First-principles data

As2Cs3KNaRb [P3m1]; PBEsol; unit-cell volume 318.2 Å³; number of formula units Z 1; volume per atom 39.78 Å³
GeN2Sc3 [P6_3/mmc]; r²SCAN; unit cell volume 167.8 Å³; number of formula units Z 2; volume per atom 13.98 Å³
AsTaY [I4/mmm]; HSEsol; cell volume V (12 atoms) 237.5 Å³
B2 ZrRu [Pm-3m]; PBE; volume of the conventional unit cell (Z = 1) 35.07 Å³
As2BeK3Rb [R3m]; r2SCAN+D3(BJ)-ATM; unit-cell volume (hexagonal axes, 21 atoms) 725.8 Å³; volume per atom 34.56 Å³
CsNpS3Zn [Cmcm]; r2SCAN+rVV10; unit cell volume (Z = 4) 671.0 Å³
Cd3CeMg2Zn [Fmm2]; PBE; unit-cell volume 632.0 Å³; number of formula units Z 4
alpha-PbO2-type germanium dioxide [Pbcn]; rigid-ion Morse (force field); unit cell volume (Z = 4) 112.2 Å³
CaLaLiO6W [Pc]; PBE0; volume of the unit cell 244.0 Å³; number of formula units Z 2
Co2Sn3Ge [Pn-3m]; PBEsol; cell volume V (12 atoms) 216.3 Å³
C2CdNa2O6 [R-3]; r²SCAN; volume of the conventional unit cell (hexagonal axes, Z = 3) 378.5 Å³; volume per atom 11.47 Å³
Mg6SeTe5 [R3]; MACE-MPA-0+D3(BJ) (machine-learned potential); unit cell volume (hexagonal axes, 36 atoms) 1142 Å³
IrW5 [Cmmm]; HSE06; volume of the unit cell (Z = 2) 187.0 Å³; volume per atom 15.58 Å³
SnCrMnO4 [P212121]; PBE+U; conventional cell volume (Z = 4) 380.8 Å³
Ti2MoRu [P2/m]; PBEsol; unit cell volume (4 atoms) 59.13 Å³
CsGdBeTe3 [Cmcm]; r²SCAN; volume of the unit cell (Z = 4) 871.9 Å³; volume per atom 36.33 Å³
LaRuSi3 [I4mm]; LDA; unit cell volume (Z = 2) 174.0 Å³
CeCmO4 [P4/nmm]; r²SCAN; volume of the unit cell 159.7 Å³; number of atoms in the cell 12; volume per atom 13.31 Å³
RuSi2 [Fm-3m]; PBE; unit cell volume 184.3 Å³; number of atoms in the cell 12
B2 PtSc; r²SCAN; volume of the conventional unit cell (2 atoms) 35.44 Å³
GeMg2O6Si [R3]; PBEsol; conventional cell volume (hexagonal axes) 279.2 Å³; number of formula units Z 3
GdTi2Ir2 [I4/mmm]; r²SCAN; volume of the unit cell 193.3 Å³; number of formula units Z 2
rhombohedral Al4C3 [R-3m]; PBEsol; unit cell volume (hexagonal axes) 241.2 Å³; number of atoms in the cell 21; volume per atom 11.49 Å³
GaInP2 [Pmc2_1]; PBEsol; unit cell volume 180.5 Å³; number of formula units Z 2; volume per atom 22.57 Å³